DFT results

compound; symmetry; case; theory; remark; result
C2N2S2Se; Pnma, orthorhombic; +3.6% biaxial strain in the (001) plane, other dimensions held; HISS; -; conduction-band effective mass 0.84 m_0
potassium lead cadmium chloride K2PbCdCl6; P4mm, tetragonal; -; r2SCAN+rVV10; -; "convex hull distance ΔE_hull 103 meV/atom; cohesive energy 3.13 eV per atom; volumetric mass density 3.19 g/cm³; formation energy with SOC -1.680 eV per atom"
cerium silver fluoride CeAg3F7; Cm, monoclinic; -; r2SCAN; -; "C44 10.3 GPa; C55 8.0 GPa; C66 12.4 GPa; C15 -15.9 GPa; C25 -5.3 GPa; C35 -10.3 GPa"
MoTi3CN; Amm2; -; PET-MAD-S 1.6 (machine-learned potential); -; E_form -0.97 eV per atom
niobium ruthenium phosphide NbRu2P12; C2/c, monoclinic; -; r2SCAN; -; "Drude plasma frequency 1.57 eV; Fermi velocity v_F (rms) 2.58 ×10⁵ m/s; ρ_0 × λ 56.3 ×10⁻¹⁶ Ω m²; plasma frequency along the direction where it is lowest 1.35 eV; maximum plasma energy ħω_p 1.73 eV; ρ × λ (best axis) 41.6 ×10⁻¹⁶ Ω m²"
cesium magnesium palladium chloride CsMgPdCl6; C2, monoclinic; -; r2SCAN+rVV10; -; "average Bader volume of Cs 38.5 Å^3; average Bader volume of Mg 5.4 Å^3; average Bader volume of Pd 14.0 Å^3; average Bader volume of Cl 30.7 Å^3"
intermetallic Ca3Au8Bi; P3m1, trigonal; -; r2SCAN; metallic, and in good metals electrons carry most of the heat; "B/G ratio 4.47; longitudinal elastic wave velocity (v_l) 3.10 km s⁻¹; shear sound velocity 1.29 km s⁻¹; mean sound velocity v_m 1.46 km s⁻¹; Debye temp. 156 K; minimum lattice thermal conductivity 0.41 W/(m·K)"
NiV2O10S2; P-1, triclinic; -; r2SCAN+U; -; magnetization M 0.00 μ_B/atom
strontium phosphide Sr5P4; Cmce, orthorhombic; -; r2SCAN+rVV10; -; "convex hull distance ΔE_hull 0.0 meV/atom; cohesive energy 3.96 eV per atom; volumetric mass density 3.77 g/cm³"
NbBa2O3N; Pnma, orthorhombic; start: r²SCAN; G₀W₀@r2SCAN; -; "minimum direct gap from r²SCAN-based G₀W₀ 4.73 eV; lowest direct bandgap relative to the fundamental bandgap (one-shot GW from r2SCAN) 0.00 eV"
C13H12Cl2N4OS; P-1, triclinic; -; r2SCAN+rVV10; -; "⟨q_Bader⟩(C) 0.26 e; ⟨q_Bader⟩(H) 0.11 e; ⟨q_Bader⟩(O) -1.19 e; ⟨q_Bader⟩(N) -0.81 e; ⟨q_Bader⟩(S) 0.23 e; ⟨q_Bader⟩(Cl) -0.22 e"
sodium lead copper chloride NaPbCu2Cl6; P1, triclinic; -; r2SCAN+U+rVV10; -; "electron occupation of the 6s subshell per lead atom 2.0; centre of gravity of the occupied Pb 6s states with respect to the Fermi energy -7.34 eV; electron occupation of the 6p subshell per lead atom 1.2; electron occupation of the 3d subshell per copper atom 9.6; centre of gravity of the occupied Cu 3d states with respect to the Fermi energy -2.97 eV; electron occupation of the 3p subshell per chlorine atom 5.6"
intermetallic Nb2W3Mo3; Immm, orthorhombic; -; r2SCAN; -; bulk elastic modulus 263 GPa
H5AsCl2; Imm2, orthorhombic; -; PBEsol+D3; -; average volume per atom 17.4 A^3/atom
BN; -; F migration by the interstitial mechanism, zinc-blende, charge -1; r2SCAN; "r2SCAN's barrier changed by -0.42 eV from the smaller supercell to the larger, so it may not be converged in the cell's size; this method missed its lab check"; migration energy for three-dimensional diffusion 1.20 eV
titanium niobium silicide Ti2NbSi3; P-6m2, hexagonal; -; MACE-MPA-0 (machine-learned potential); -; average volume per atom 15.3 A^3/atom